Q: What does r²SCAN give for Sr3CuGa3 in C2/m?
A: The cell volume (28 atoms) is 761.6 Å³ and the volume per atom is 27.20 Å³.